Calculated properties

With r²SCAN, we obtain for Zr4Mo3 (P6/mmm) (remark: metallic, and in good metals electrons carry most of the heat) a bulk over shear modulus of 3.56, a longitudinal sound speed of 5.07 km/s, a transverse sound speed of 2.29 km/s, a mean sound speed of 2.58 km/s, a Debye temperature of 285 K and a minimum lattice thermal conductivity of 0.74 W/(m K).
Calculations on orthorhombic Pt$_{3}$Ge$_{2}$ (001) deposited on trigonal HfS$_{2}$ (0001) with r2SCAN+rVV10 (remark: this method failed a lab check: work of separation) yield a work of separation of 0.31 J/m².
With r²SCAN, we obtain for PdNdKO$_{3}$ (C2/m) a bulk over shear modulus of 1.78, a longitudinal sound speed of 4.91 km/s, a transverse sound speed of 2.78 km/s, a mean sound speed of 3.10 km/s, a Debye temperature of 369 K and a minimum lattice thermal conductivity of 0.93 W/(m K).
With HSE06, we obtain for ZrEuSi$_{2}$O$_{7}$ (C2) a calculated band gap of 2.30 eV.
With r²SCAN, we obtain for a (010)-oriented Ti$_{5}$La$_{5}$O$_{17}$ surface (Pnnm) (O termination above LaO) an outer atoms move out from slab middle (O) of -0.08 Å.
Calculations on In$_{4}$CuAg$_{3}$Te$_{8}$ (P$\bar{4}$) with r2SCAN+rVV10 shifted to the HSE06 gap yield a refractive index at long wavelengths of 3.07, an electronic permittivity of 9.44, a refractive index at 589 nm of 3.77, a birefringence at long wavelengths of 0.018, a birefringence at 589 nm of 0.066 and an onset of direct absorption at 1 per μm of 1.03 eV.
With r2SCAN+rVV10, we obtain for C$_{12}$H$_{12}$BiBr$_{3}$N$_{2}$ (P$\bar{1}$) a nearest neighbours (H–C) of 1.08 Å, a nearest neighbours (N–C) of 1.34 Å, a nearest neighbours (C–C) of 1.38 Å, a nearest neighbours (N–Bi) of 2.52 Å, a nearest neighbours (Bi–Br) of 2.70 Å and a nearest neighbours (H–Br) of 2.90 Å.
With HSE06, we obtain for PtRh$_{6}$Ni$_{2}$ (C2/m) a calculated band gap of 0.00 eV.
With MACE-MPA-0 (machine-learned potential), we obtain for CuAg$_{2}$Li$_{3}$ (Amm2) ((001) biaxial strain, ε = -1%) a volume of 15.6 Å³ per atom.
Calculations on Fe5Ni5Ir2 (C2/m) with r²SCAN yield a net magnetic moment of 1.65 μB per atom.
Calculations on AlTiHf$_{2}$ (Pmma) with r²SCAN yield a states at the Fermi level of 0.55 per eV per atom.
With HSE06, we obtain for a neutral Ag vacancy (next to 11 Ag and 1 Rh) in RhAg8 (I4/mmm) (27-atom cell) a density of states within about 0.4 eV of the Fermi level of 0.337 states/eV per atom.